Pb$_{2}$TlPd$_{3}$Ca$_{3}$ [Amm2]
functional: r2SCAN meta-GGA
electronic density of states N(E$_{F}$) with SO coupling: 0.41 per eV per atom

Pd$_{2}$LaSrP$_{2}$ [P6$_{3}$/mmc]
functional: r2SCAN meta-GGA
450 nm reflectance: 36 %
550 nm reflectance: 43 %
633 nm reflectance: 44 %
650 nm reflectance: 43 %

FeZnYO$_{6}$ [P312]
functional: WC
remark: doubtful
net spin moment: 0.12 μB/atom

GaYI$_{4}$ [C2/m]
functional: r2SCAN+rVV10
enthalpy of formation: -1.15 eV atom⁻¹

Y$_{2}$Ba$_{3}$O$_{5}$F$_{2}$ [I4/mmm]
functional: r2SCAN meta-GGA
stiffness matrix element C$_{11}$: 150 GPa
stiffness matrix element C$_{12}$: 70.5 GPa
stiffness matrix element C$_{13}$: 58.8 GPa
stiffness matrix element C$_{33}$: 152 GPa
stiffness matrix element C$_{44}$: 27.7 GPa
stiffness matrix element C$_{66}$: 52.4 GPa

In$_{3}$Te [Imma]
functional: r2SCAN+rVV10
barycentre of the filled part of the Te 5p band referenced to the Fermi energy: -3.29 eV

ThCeBa$_{2}$P$_{4}$ [P2/m]
functional: r2SCAN+rVV10
hull distance: 20 meV/atom
E$_{coh}$: 5.18 eV atom⁻¹
density: 5.47 g/cm^3
formation energy E$_{f}$ calculated with spin–orbit coupling (SOC): -1.520 eV atom⁻¹

AgSb$_{3}$S$_{6}$ [P2$_{1}$/m]
functional: r2SCAN meta-GGA
electron occupation of the 4d subshell per silver atom: 9.7
barycentre of the filled part of the Ag 4d band referenced to the Fermi energy: -3.55 eV
electron occupation of the 5s subshell per antimony atom: 1.8
barycentre of the filled part of the Sb 5s band referenced to the Fermi energy: -8.92 eV
electron occupation of the 5p subshell per antimony atom: 2.4
electron occupation of the 3p subshell per sulfur atom: 4.6

yttrium molybdate [P$\bar{4}$2$_{1}$m], N$_{O}$ defect, Wyckoff site 4e at 0.37, 0.87, 0.69, growth conditions giving the lowest defect formation energy
functional: r2SCAN with HSE06 band edges
formation energy in the +1 charge state with the Fermi level at the valence band maximum: 2.58 eV
formation energy in the 0 charge state with the Fermi level at the valence band maximum: 3.52 eV
formation energy in the -1 charge state with the Fermi level at the valence band maximum: 5.92 eV

Ti$_{4}$Hf$_{3}$As$_{4}$ [Immm]
functional: r2SCAN meta-GGA
principal component of the electric field gradient at the titanium site: -2.31 ×10²¹ V/m²
titanium electric field gradient (EFG) asymmetry parameter: 0.41
absolute value of eQV_zz/h at the titanium nucleus: 13.8 MHz
maximum titanium nuclear quadrupole resonance (NQR) frequency: 2.91 MHz

Ni$_{3}$P$_{2}$S$_{8}$ [P$\bar{3}$m1]
functional: r2SCAN+rVV10
average partial charge on nickel by Bader partitioning: 0.60 e
average partial charge on phosphorus by Bader partitioning: 1.67 e
average partial charge on sulfur by Bader partitioning: -0.64 e

Ir$_{5}$BaSi$_{3}$ [Cmcm]
functional: r2SCAN meta-GGA
enthalpy of formation: -0.63 eV atom⁻¹

CeCaK$_{2}$O$_{4}$ [P2/m]
functional: r2SCAN meta-GGA
minimum Ce–O interatomic distance: 2.20 Å
minimum Ca–O interatomic distance: 2.38 Å
minimum K–O interatomic distance: 2.71 Å

ZnAuAgSiS$_{4}$ [I$\bar{4}$]
functional: DFT (PBEsol)
electron band mass: 0.15 m0

Sn$_{3}$CuNb$_{5}$ [P6$_{3}$/mcm]
functional: r2SCAN meta-GGA
mean Bader atomic volume of niobium: 16.4 Å3
mean Bader atomic volume of copper: 15.1 Å3
mean Bader atomic volume of tin: 22.7 Å3

ordered Ba$_{0.5}$Ca$_{0.5}$RuGe [P4mm]
functional: r2SCAN meta-GGA
electron occupation of the 5p subshell per barium atom: 5.9
barycentre of the filled part of the Ba 5p band referenced to the Fermi energy: -13.71 eV
electron occupation of the 4d subshell per ruthenium atom: 7.7
barycentre of the filled part of the Ru 4d band referenced to the Fermi energy: -2.03 eV
electron occupation of the 4s subshell per germanium atom: 1.5
barycentre of the filled part of the Ge 4s band referenced to the Fermi energy: -8.79 eV

Magnéli phase V$_{5}$O$_{9}$
functional: BLYP
local spin moment on V: 1.28 μB

IrSrF$_{6}$ [P$\bar{1}$]
functional: r2SCAN meta-GGA
stiffness matrix element C$_{24}$: 6.6 GPa
stiffness matrix element C$_{25}$: 1.5 GPa
stiffness matrix element C$_{26}$: 3.8 GPa
stiffness matrix element C$_{34}$: 8.1 GPa
stiffness matrix element C$_{35}$: 2.8 GPa
stiffness matrix element C$_{36}$: 4.6 GPa

ZrSe2S [P21/m]
functional: HSE06 hybrid DFT
calculated bandgap in the monolayer limit: 1.35 eV

As$_{8}$Te$_{9}$ [R$\bar{3}$m]
functional: r2SCAN with spin–orbit coupling
remark: The undoped crystal's own electrons and holes change the coefficient by 10 μV/K or more up to 10¹⁹ per cm³ at 300 K, up to 10²⁰ at 600 K and up to 10²⁰ at 900 K, and the second set's often at heavier doping and lower temperature too. Those values, of which some even have their sign reversed, hang on the overlap, and on giving electrons and holes the same relaxation time. r2SCAN can close a real gap. HSE06 gives these bands no gap
electrical conductivity per relaxation time σ/τ of the undoped material at 300 K: 3.0 ×10¹⁸ per Ω m s
electrical conductivity per relaxation time σ/τ of the undoped material at 600 K: 6.7 ×10¹⁸ per Ω m s
electrical conductivity per relaxation time σ/τ of the undoped material at 900 K: 10 ×10¹⁸ per Ω m s

Sc$_{2}$Si$_{9}$B$_{36}$C [Cm]
functional: r2SCAN meta-GGA
mean atomic volume: 9.9 A^3/atom

BiIrP [P2$_{1}$/c], for T = 600 K
functional: r2SCAN meta-GGA
third-order force as a percentage of the second-order force for classical thermal displacements: 19
Γ$_{4ph}$ as a percentage of Γ$_{total}$ for heat-carrying phonons: 7
tunnelling contribution as a percentage of thermal conductivity: 1

LaNiSnGe2 [I4mm]
functional: SevenNet-l3i5 (machine-learned potential)
frequency of the lowest Γ-point optical mode (negative values denote imaginary frequencies): 58.21 cm-1

RbSb$_{2}$Se$_{4}$ [P$\bar{1}$]
functional: HSE06 hybrid DFT
calculated smallest direct gap: 2.14 eV

Nb$_{3}$O$_{7}$F [Pmmn]
functional: HSE06 hybrid DFT
enthalpy of formation: -2.82 eV atom⁻¹

titanium(III) metaphosphate [Cc]
functional: r2SCAN+U
magnetic Curie temperature: 1.4 K
magnetic ordering temperature in the mean-field approximation: 2.7 K
Weiss temperature: 2.4 K
magnon energy bandwidth: 3.1 meV
D$_{sw}$: 3.7 meV Å²
magnetic exchange stiffness (A$_{ex}$): 0.01 pJ/m

In$_{3}$Si$_{23}$ [Pm$\bar{3}$n]
functional: r2SCAN meta-GGA
remark: metallic, and in good metals electrons carry most of the heat
ratio of bulk to shear moduli (K/G): 1.67
longitudinal acoustic velocity: 7.09 km/s
v$_{t}$: 4.09 km/s
average sound velocity: 4.54 km/s
θ$_{Debye}$: 495 K
κ$_{ph}$,min: 1.1 W/m·K

TmTa5B12 (thulium tantalum boride) [R-3m, No. 166]
functional: r2SCAN meta-GGA
energy above the lowest-energy combination of other phases: 45 meV/atom
D(E$_{F}$): 0.25 per eV per atom

Ir$_{3}$NbHf$_{4}$ [I4/mmm]
functional: r2SCAN meta-GGA
bulk modulus B$_{0}$: 201 GPa

TlCaBrCl2 [Cmcm]
functional: r2SCAN+rVV10
principal component of the electric field gradient at the bromine site: -7.44 ×10²¹ V/m²
bromine electric field gradient (EFG) asymmetry parameter: 0.11
absolute value of eQV_zz/h at the bromine nucleus: 55.5 MHz
maximum bromine nuclear quadrupole resonance (NQR) frequency: 27.8 MHz
principal component of the electric field gradient at the chlorine site: -2.67 ×10²¹ V/m²
chlorine electric field gradient (EFG) asymmetry parameter: 0.36

CsBeCrSe3 [Cmcm], at 600 K
functional: r2SCAN+rVV10
median mean free path of heat carriers: 5.9 nm
median v$_{g}$ (heat carriers): 1.9 km/s
κ-weighted median phonon relaxation time: 3.4 ps

ZrSr$_{2}$F$_{8}$ [I$\bar{4}$2m]
functional: r2SCAN meta-GGA
mean Bader atomic volume of strontium: 17.4 Å3
mean Bader atomic volume of zirconium: 9.3 Å3
mean Bader atomic volume of fluorine: 15.7 Å3